Calculated properties

compound, space group, method, remark, formation energy from the elements [eV atom⁻¹]
K3NaAm2O6, C2/c, r2SCAN meta-GGA, -, -2.36
AuCuGa2Se4, I-42m, WC, doubtful: it includes the strain energy of another functional's geometry, -0.35
MgP2, I4122, RPA@r2SCAN, -, -0.49
Cs3In10Sb7, Cc, r2SCAN+rVV10, -, -0.36
CuInTeS, I212121, r2SCAN+rVV10, -, -0.44
Cu3Pd(P2O7)2, P-1, r2SCAN+rVV10, -, -1.79
Be5Pd, F-43m, MACE-MPA-0 (machine-learned potential), -, -0.32
Sr4Cl3FAt4, I-42m, rVV10, -, -2.37
AgBr3, R-3m, HSE06 hybrid DFT, -, -0.29
calcium hexafluorotitanate, Fm-3m, r2SCAN meta-GGA, -, -3.91
Sc2TaB6, P6/mmm, r2SCAN+rVV10, -, -0.98
CaNi5N4, P4/m, r2SCAN meta-GGA, -, 0.13
lithium aluminum telluride, P-3m1, r2SCAN meta-GGA, -, -0.74
Ti3IrN, Cmcm, r2SCAN meta-GGA, -, -1.30
In7Bi, Fm-3m, r2SCAN meta-GGA, -, 0.03
LaZrN2, R-3m, optB86b-vdW, -, -1.79
Li7TaO6, R3, r2SCANh, -, -2.39
Mo10Si5P, I422, r2SCAN meta-GGA, -, -0.39
RuRh2Pt, P4/mmm, HSE06 hybrid DFT, doubtful: it includes the strain energy of another functional's geometry, -0.05
RbMgUCl6, P-31c, r2SCAN+U, -, -2.22
C6H9N3Se2, P21, r2SCAN+D3(BJ), -, -0.04
Ba2RhPdZn6, Fm-3m, r2SCAN meta-GGA, -, -0.37
Cs2CaCl4, I4/mmm, r2SCAN0, -, -2.56
Mg2Hf2Pt3, R-3m, r2SCAN meta-GGA, -, -0.96